Computed values

1. monoclinic Sc₆Ge₂P₃Se in #12: DFT-r2SCAN EFG Vzz (Ge) 9.60 ×10²¹ V/m², EFG asymmetry parameter η at the Ge site 0.33, magnitude of e²qQ/h at the Ge site 45.5 MHz, frequency of the uppermost Ge NQR line 7.52 MHz, EFG Vzz (Se) 2.14 ×10²¹ V/m², EFG asymmetry parameter η at the Se site 0.17
2. rhombohedral Cu₂CrTi₃S₈ in #166: DFT-r2SCAN EFG Vzz (Cu) 1.01 ×10²¹ V/m², EFG asymmetry parameter η at the Cu site 0.00, magnitude of e²qQ/h at the Cu site 5.37 MHz, frequency of the uppermost Cu NQR line 2.69 MHz, EFG Vzz (Cr) 1.26 ×10²¹ V/m², EFG asymmetry parameter η at the Cr site 0.00
3. monoclinic Sr₅Sn₂ in #15: DFT-r2SCAN EFG Vzz (Sn) 4.67 ×10²¹ V/m², EFG asymmetry parameter η at the Sn site 0.26
4. orthorhombic FrPu₂Cl₇ in #65: r2SCAN+U EFG Vzz (Fr) -9.73 ×10²¹ V/m², EFG asymmetry parameter η at the Fr site 0.72